First-principles data

r2SCAN+rVV10 gives C11H10N2O2 [P21] an average electron effective mass of 6.30 m_e. r²SCAN predicts that Ca2MoO8Se [P2/c] (2 + 2 superlattice) has an average bond length from Mo to its 4 closest atoms of 1.777 Å and an average bond length from Se to its 4 closest atoms of 1.660 Å.